Simulation summary

BaLaMgTaO<sub>6</sub> (F-43m) / HSE06 / volume of the conventional unit cell (Z = 4) 519.2 Å³
VCoGa<sub>2</sub> (P4/mmm) / r2SCAN+rVV10 / unit cell volume (4 atoms) 50.16 Å³ / volume per atom 12.54 Å³